Simulation summary

FeMgMo3O14V in P21, no. 4 was studied in r²SCAN+U, with HSE06's ε∞, where its largest squared coupling factor of the longitudinal thickness mode equals 0.6 %, its g33,max equals 32.2 mV m/N, its highest thin-film figure of merit for energy harvesting (e31,f²/ε) equals 0.5 GPa and its k²_max (thickness-shear mode) equals 0.6 %.